| compound | symmetry | theory | result |
|---|---|---|---|
| MnFeSbO6 | P42nm | r²SCAN+U | elastic constant C11 281 GPa; elastic constant C12 189 GPa; elastic constant C13 148 GPa; elastic constant C33 455 GPa; elastic constant C44 122 GPa; elastic constant C66 212 GPa |
| MnCo5 | Cmmm | r2SCAN | elastic constant C11 211 GPa; elastic constant C12 180 GPa; elastic constant C13 140 GPa; elastic constant C22 214 GPa; elastic constant C23 175 GPa; elastic constant C33 213 GPa |
| SbBO3 | P-1 | r²SCAN+rVV10 | elastic constant C11 67.3 GPa; elastic constant C12 23.2 GPa; elastic constant C13 13.3 GPa; elastic constant C22 132 GPa; elastic constant C23 1.4 GPa; elastic constant C33 44.2 GPa |
| Y5Se5S2 | C2/m | r²SCAN+rVV10 | elastic constant C11 120 GPa; elastic constant C12 53.9 GPa; elastic constant C13 52.7 GPa; elastic constant C22 138 GPa; elastic constant C23 43.5 GPa; elastic constant C33 126 GPa |